DFT results

monoclinic MnPd4Al in C2/m | DFT (r2SCAN) | magnetic moment per formula unit 0.00 μB
cation-ordered orthorhombic ZnTiN2 | DFT (PBE) | total magnetic moment per formula unit 0.00 μB
L10 CoPt in P4/mmm | PBEsol+SOC | net moment 2.15 μB/formula unit
tetragonal Ca2Cr2GeO7 in P-42_1m | DFT (r2SCAN) (remark: another spin order may be lower) | net magnetic moment 6.0 μB per formula unit
VSe2 in P63mc | DFT-LDA (remark: another spin order may be lower) | magnetic moment 0.54 μB per formula unit
TlAgV2O6 in C2/c | hybrid DFT (HSE06) | net moment per formula unit 0.00 μB
tetragonal InAlSb2 in I-42d | HSE06+D3 | total magnetic moment 0.00 μB per formula unit
orthorhombic LiCd4As3 in Imm2 | DFT (r2SCAN) | total moment μ_tot 0.00 μB per formula unit
monoclinic NiOsO3(OH) in P2_1 | r2SCAN+U | total magnetic moment 0.00 μB per formula unit
Fe2Co in I4/mmm | DFT (r2SCAN) | net moment per formula unit 7.4 μB
rhombohedral Sr3Mg2As2Te2 in R-3m | r2SCAN+rVV10 | total spin moment 0.00 μB per formula unit
tetragonal Al2WO6 in P4_2/mnm | hybrid DFT (HSE06) | magnetic moment 0.00 μB per formula unit
rhombohedral KGdO2 in R-3m | DFT (PBEsol) (remark: other calculations of this phase find no net moment) | net magnetic moment 7.0 μB per formula unit
Nb4Ni2C in Fd-3m | DFT (r2SCAN) | magnetic moment per formula unit 0.00 μB
triclinic Co2B2O5 in P-1 | DFT (PBE) | magnetic moment per formula unit 0.00 μB
rhombohedral ScV2C2 in R-3m | DFT (r2SCAN) | net moment 0.00 μB/formula unit
monoclinic Cs3IBr in P2_1/m | r2SCAN+rVV10 | total moment μ_tot 0.31 μB per formula unit
triclinic Ba4Bi4O11 in P-1 | DFT (r2SCAN) | magnetic moment 0.00 μB/formula unit
cubic TiRuOsSi in F-43m | DFT (r2SCAN) | total spin moment 0.00 μB per formula unit
tetragonal Fe3Co2Pd in P4/mmm | hybrid DFT (HSE06) (remark: another spin order may be lower) | total magnetic moment per formula unit 13.76 μB
rhombohedral Ba5Se3Cl4 in R-3m | r2SCAN+rVV10 | magnetic moment 0.00 μB per formula unit
trigonal AgV2Br6 in P-31m | r2SCAN+U+rVV10 | magnetic moment 5.00 μB/formula unit
chalcopyrite MgSiAs2 | hybrid DFT (HSE06) | M_tot per f.u. 0.00 μB
rhombohedral Cs2Cl in R-3m | vdW-DF3-opt2 | magnetic moment per formula unit 0.00 μB